Calculated properties

When Sr$_7$Ag$_8$Sn(AsO$_4$)$_8$ [P1] is calculated with HSE06 hybrid DFT, the cell volume V (56 atoms) is 849.5 Å³.

We ran DFT-LDA on MgPb3SeSTe2 [Pm] and found that its cell volume V (8 atoms) is 237.1 Å³.

When Tl$_3$SbS$_3$ [R3m] is calculated with DFT (PBE), the cell volume V (hexagonal axes) is 631.7 Å³ and the number of formula units Z is 3.

When IrCuAl$_2$ [P4/mmm] is calculated with PET-OMAD-S (machine-learned potential), the cell volume V (4 atoms) is 52.54 Å³.

When IrNi$_3$Si$_8$ [P4/mmm] is calculated with GFN1-xTB (tight binding), the cell volume V is 184.2 Å³, the number of formula units Z is 1 and the volume per atom is 15.35 Å³.

We ran r2SCAN meta-GGA on Cu$_6$GeMoS$_8$ [P6$_3$mc] and found that its cell volume V (Z = 2) is 602.2 Å³.

We ran r2SCAN meta-GGA on SrCaFeGeO6 [P4/nmm] and found that its cell volume V is 218.1 Å³, its number of atoms in the cell is 20 and its volume per atom is 10.91 Å³.

When TaVW4 [P4/mmm] is calculated with DFT (PBEsol), the cell volume V (6 atoms) is 92.87 Å³ and the volume per atom is 15.48 Å³.

When rock salt lanthanum monotelluride [Fm$\bar{3}$m] is calculated with DFT (PBE), the cell volume V is 274.5 Å³ and the number of formula units Z is 4.

We ran DFT (PBE) on monoclinic hafnia and found that its cell volume V is 141.6 Å³, its number of formula units Z is 4 and its volume per atom is 11.80 Å³.

When HfZrGeC [P$\bar{6}$m2] is calculated with r2SCAN meta-GGA, the cell volume V is 129.5 Å³, the number of formula units Z is 2 and the volume per atom is 16.19 Å³.

We ran DFT (PBEsol) on InAl3N2P2 [P3m1] and found that its cell volume V is 131.7 Å³ and its number of atoms in the cell is 8.